compound & space group & system & theory & result \\
\hline
Ti2TaIr & Ama2 & - & r2SCAN & calculated bandgap 0.00 eV \\
LiSc3O4 & Pm-3m & - & r2SCAN & phonon-limited resistivity at 300 K along the most conductive direction (r2SCAN, with any spin-orbit correction) 14.93 μΩ-cm \\
MgZnO2 & Pna21 & electrons & HSE06 + SOC & thermopower S with 1e+18 carriers/cm³ at 600 K -440 uV/K; thermopower S with 1e+19 carriers/cm³ at 600 K -247 uV/K; thermopower S with 1e+20 carriers/cm³ at 600 K -89 uV/K \\
Ba2Ag3In4Al & P-4m2 & - & r2SCAN & magnitude of C_Q(Al) 3.90 MHz; max. NQR freq. (Al) 1.17 MHz \\
Sn0.244Ca0.756Te & Fm-3m & random alloy & r2SCAN+rVV10 & formation energy from the elements -1.50 eV/atom \\
Y3ZnAl & Cmcm & - & r2SCAN & volume 25.4 Å^3/atom \\
CsCu3O2 & P-3m1 & - & r2SCAN & modulus of rigidity (G) 10.0 GPa; modulus of elasticity 25.8 GPa; lateral contraction ratio ν 0.30; ρ_calc 4.68 g/cm^3; bulk modulus 20.1 GPa; universal anisotropy 0.48 \\
GaAl4As4Sb & I-4m2 & - & PBEsol & lowest zone-center optical phonon frequency (negative if imaginary) 55.74 cm⁻¹ \\
HfAs2O7 & P21/c & H interstitial & r2SCAN with HSE06 band edges & transition level (+1/-1) above E_v 3.94 eV; transition level (+1/-1) below E_c 2.31 eV \\
CdZn7Se8 & F-43m & - & r2SCAN & distance to the convex hull 12 meV/atom; atomisation energy per atom 2.80 eV/atom; ρ_calc 5.32 g/cm^3 \\
Y4N3 & I4/mmm & - & r2SCAN & number of electrons outside the atoms per formula unit 0.56 \\
KPuSn2Br8 & P2/m & - & r2SCAN+rVV10 & spontaneous magnetization 0.14 T \\